Simulation summary

With r2SCAN meta-GGA, we obtain for AuAlTe2 (space group I-42d, no. 122) a total magnetic moment per formula unit of 0.00 μB.

Calculations on Sc4HfN4 (space group R-3m, no. 166) with r2SCAN meta-GGA yield a magnetic moment of 0.00 μB/formula unit.

With r2SCAN+U+rVV10, we obtain for TlTiCl3 (space group C2/c, no. 15) a magnetic moment of 0.00 μB/formula unit.

Calculations on GdMg4Tl3 (space group Amm2, no. 38) with r2SCAN meta-GGA yield a total magnetic moment of 0.00 μB per formula unit.